- diamond cubic Si, substitutional Sb impurity paired with a substitutional Se impurity: DFT-HSE06 net spin moment (charge +2) 1 μB, net spin moment (charge +1) 0 μB, net spin moment (charge 0) 1 μB